Holes in Li3PrBi2 (P-3m1) was studied in hybrid DFT (HSE06), where its highest power factor over relaxation time (with a coefficient of at least 100 microvolt per K, 900 K) equals 25 ×10¹⁰ W/(m K² s). Ti2VCo3 (P4/mmm) was studied in DFT (r2SCAN), where its nearest neighbours (V–Co) equals 2.54 Å and its nearest neighbours (Ti–Co) equals 2.56 Å. a TiAl(101)/Ta2O5(111) (B-type pentoxide type) stack was studied in r2SCAN+rVV10, where its spacing equals 1.39 Å. Within r2SCAN+rVV10, the (001) surface plane of silver(I) selenate (Ag2SeO4) (Fddd) is found to have a surface energy of 0.46 J/m2. La6Sb2Te3S (C2/m) was studied in hybrid DFT (HSE06), where its theoretical band gap equals 0.00 eV. Within DFT (r2SCAN), Ca2Y2Zn3 (R-3m) is found to have a resistivity times mean free path along worst axis of 53.9 ×10⁻¹⁶ Ω m². Within DFT (PBEsol), Mn2Fe7 (P-31m) (remark: not the ground state; doubtful) is found to have a density of states within about 0.2 eV of the Fermi level of 1.618 states/eV per atom, a shear modulus (Hill average) of 175.2 GPa, a Young's modulus (Hill average) of 444.2 GPa, an elastic constant C11 of 604.3 GPa, an elastic constant C12 of 202.5 GPa and an elastic constant C13 of 149.2 GPa. Within r2SCAN+rVV10, NbSeS (P321) is found to have a barrier to sliding of 0.22 meV/Å² and a barrier to sliding, at the harder gap if there are two of 0.22 meV/Å².